At the r2SCAN level, ZnAu5 (Cmmm) shows a N(E_F) with SOC of 0.31 per eV per atom.
At the r2SCAN level, Ba2Rh2Zn (R-3m) shows a lattice parameter along the a axis of 4.512 Å, a c-axis length of 28.23 Å, a theoretical density of 5.464 g/cc and a mean NN distance of 2.659 Å.
At the r²SCAN+rVV10 level, Cs8H3Br4Cl (R-3m) shows a H-site V_zz of -0.014 ×10²¹ V/m², a quadrupole asymmetry parameter for hydrogen of 0.37, an unsigned quadrupole coupling constant (QCC) of H of 0.0010 MHz, a highest H NQR frequency of 0.0008 MHz, a Cl-site V_zz of -0.34 ×10²¹ V/m² and a quadrupole asymmetry parameter for chlorine of 0.00.
According to r²SCAN+U+rVV10, C6H10CoN2O8 (C2/c) has an electron band mass of 3.20 m₀.
According to r2SCAN, Au4Mg4Ba (P42/nmc) has an average interband dielectric loss factor ε″ over the 800–2500 nm band of 45.
At the r2SCAN level, Y3Sr2Ba4Sb3O18 (P1) shows an effective hole mass 6° away from the [1−10] direction of 2.1 m₀, a hole effective mass at 7° from the normal to the ab plane of 2.9 m₀ and an effective hole mass 2° away from the [110] direction of 4.3 m₀.
According to r2SCAN, cinnabar CdTe (P3121) (+1.2% biaxial strain in the (10-10) plane) has a lowest zone-center optical phonon frequency (negative if imaginary) of 19.87 cm^-1.
According to HSE06, Pd12Au3In (P4/mmm) has a theoretical electronic band gap of 0.00 eV.
At the r²SCAN with HSE06 band edges level, Te-site Sb (Sb_Te) in SnTe3O8 (Ia-3) (under the most favorable growth conditions for the defect) shows a defect formation energy with E_F halfway between the VBM and CBM of 0.85 eV.
At the r²SCAN+rVV10 level, BN (Fmm2) shows an energy of exfoliation of 21.1 meV/Å², an E_exfoliation of 57 meV atom⁻¹, an exfoliation energy from a more stable stacking of 22.0 meV/Å² and a monolayer ionization potential of 6.04 eV.
At the r²SCAN+U level, NbCoBa2O6 (I4/mmm) (at 600 kelvin) shows a lattice contribution to the thermal conductivity of 2.7 W/(m·K), a lattice thermal conductivity without isotope scattering of 2.7 W/(m·K), a polycrystalline lattice thermal conductivity (100 nm grain size) of 2.4 W/(m·K), a phonon thermal diffusivity D_ph of 0.93 mm²/s, a constant-volume heat capacity of 2.94 MJ/(m³ K) and an anharmonic phonon linewidth as a percentage of phonon frequency (weighted by heat capacity) of 6.3.
At the PBEsol level, Hf3TiN4 (Pm-3m) shows a magnetization M of 0.00 μB/atom.
At the r2SCAN level, ZrMn5P3 (P21/m) shows a ρλ along the worst axis of 30.9 ×10⁻¹⁶ Ω m² and a transport spin polarization P_t of -5 %.
According to PBEsol, Au2GaSb2 (Cmc21) has a lowest zone-center optical phonon frequency (negative if imaginary) of 24.71 cm^-1.
According to r2SCAN, Ir4Mn3 (R3) has a bulk modulus K of 216 GPa.
At the r2SCAN level, BaPt2P2 (I4/mmm) shows a ρλ along the worst axis of 18.8 ×10⁻¹⁶ Ω m².
At the r²SCAN+U level, Al8CoZn3O16 (P-4m2) (at 300 kelvin) shows a Λ_median of heat-carrying phonons of 100 nm, a median v_g (heat carriers) of 4.6 km s⁻¹ and a median τ of heat-carrying phonons of 21 ps.
At the r²SCAN+rVV10 shifted to the HSE06 gap level, (NH4)2Mg(SO4)2·6H2O (P21/c) shows a direct optical absorption onset E_onset at 1 μm⁻¹ of 8.13 eV, a theoretical offset of the absorption onset above the band gap of 0.85 eV, a direct optical absorption onset E_onset at 10 μm⁻¹ of 9.26 eV, a coefficient of direct absorption for 589 nm light of 0.00 per μm and an ideal solar cell efficiency for a 0.5 μm thick absorber with direct absorption only of 0.0 %.
At the HSE06 level, Cs2CdCrBr6 (I4/mmm) shows a maximum absolute site-projected moment within Cr spheres of 3.57 μB.
At the r2SCAN level, the Fe2Ba2N3(100) surface (Cmce) (terminated by half a layer of Ba, with Fe2N3 beneath) shows a mean tensile surface stress (τ_11 + τ_22)/2 of 0.1 N/m.
According to r2SCAN, ZnRu2Hf3 (P4/mmm) has a ρλ along the worst axis of 58.8 ×10⁻¹⁶ Ω m².
At the r²SCAN and r²SCAN+rVV10 level, beta-HgCu2I4 (remark: signs depend on the cell's orientation) shows a Pockels coefficient r41 of 12.7 pm/V and a Pockels coefficient r63 of 12.1 pm/V.
At the r2SCAN level, ordered RuSb1.5As0.5 (Pm) shows an average Ru Bader charge of -0.28 e, an average Sb Bader charge of 0.23 e and an average As Bader charge of -0.14 e.
According to r²SCAN+U, V2Ti2O7 (P1) has an elastic constant C44 of 45.1 GPa, an elastic constant C55 of 48.1 GPa, an elastic constant C66 of 63.0 GPa, an elastic constant C14 of -0.8 GPa, an elastic constant C15 of 4.9 GPa and an elastic constant C16 of 12.8 GPa.